First-principles data

Crystal, Symmetry, Case, Method, Remark, Result
Ni3Pd3Ge2Si, P-62m, -, r2SCAN, -, imaginary part of the dielectric constant due to interband transitions at 0.5 eV 41; imaginary part of the dielectric constant due to interband transitions at 0.75 eV 25; imaginary part of the dielectric constant due to interband transitions at 1 eV 26; imaginary part of the dielectric constant due to interband transitions at 1.25 eV 34; imaginary part of the dielectric constant due to interband transitions at 1.5 eV 34; imaginary part of the dielectric constant due to interband transitions at 2 eV 19
YMg5Pd6, P2/m, -, r2SCAN, -, C11 148 GPa; C12 91.6 GPa; C13 57.8 GPa; C22 126 GPa; C23 86.2 GPa; C33 150 GPa
La3Cu2, I4/mmm, -, r2SCAN, -, C11 70.4 GPa; C12 31.0 GPa; C13 27.3 GPa; C33 59.6 GPa; C44 23.1 GPa; C66 17.9 GPa
CsTlCoCl6, C2, -, r2SCAN+U+rVV10 shifted to the HSE06 gap, -, static refractive index n(0) 1.77; ε_∞ 3.13; optical constant n at 589 nm 1.82; optical anisotropy Δn in the long-wavelength limit 0.037; double refraction for 589 nm light 0.050; reciprocal dispersive power 20
V2MoTe6, C2/m, -, r2SCAN, -, average vanadium spin moment with its induced spin polarisation included 0.77 μB
CsLi2SbS4, I-42m, -, r2SCAN+rVV10 shifted to the HSE06 gap, -, index of refraction at 589 nm for light polarized perpendicular to the c-axis 2.16; refractive index n_c at 589 nm 2.15
Hf2TiO6, P42/mnm, at T = 600 K, r2SCAN, -, median MFP of heat-carrying phonons 5.6 nm; median v_g (heat carriers) 3.2 km s⁻¹; median τ of heat-carrying phonons 2.1 ps
Ru2RhCo3(11-20) surface, P3m1, 3.9 Å thick layer, HSE06, doubtful: it includes the strain energy of another functional's geometry, surface formation energy 2.42 J/m^2
Sr2Fe2OSe2F2, I4/mmm, at 300 K, r2SCAN, -, median speed of heat-carrying phonons along the highest-κ direction 1.8 km s⁻¹; median relaxation time τ of the heat carriers in the direction of maximum thermal conductivity 4.6 ps
Cs2PoAt6, Fm-3m, -, PBEsol, -, mean atomic volume 47.5 Å3/atom
Ba2IrGa, R3m, -, r2SCAN+rVV10, -, G 4.3 GPa; elastic modulus (E) 12.2 GPa; negative ratio of transverse to axial strain 0.40; ρ_calc 6.15 g/cm^3; K 18.0 GPa; universal anisotropic index 9.9
BaAg4Cu3F12, Im-3, -, r2SCAN+U, -, principal EFG component V_zz at the Ag site 4.92 ×10²¹ V/m²; EFG asymmetry parameter η at the Ag site 0.00; principal EFG component V_zz at the Ba site 0.00 ×10²¹ V/m²; principal EFG component V_zz at the Cu site -12.7 ×10²¹ V/m²; EFG asymmetry parameter η at the Cu site 0.22; magnitude of C_Q(Cu) 67.8 MHz